Computed values

| Crystal | Symmetry | Method | Remark | Magnetic moment [μB/formula unit] |
|---|---|---|---|---|
| Ir4SnSb3 | Pmmn, no. 59 | r2SCAN | - | 0.00 |
| Ti2FeSeS2 | C2 | r2SCAN | - | 0.00 |
| SrIF | R-3m, no. 166 | r2SCAN | - | 0.00 |
| MgCoMnF6 | P42nm | r2SCAN+U | - | 0.00 |
| Ag32AsO16N15S8 | P1, no. 1 | r2SCANh | - | 0.00 |
| V3MoO6 | R3, no. 146 | r2SCAN+rVV10 | doubtful; other calculations of this phase find no net moment | 2.99 |
| NbO2 | Pbca | r2SCAN | - | 0.00 |
| AlB2 | R3m, no. 160 | PBE | - | 0.00 |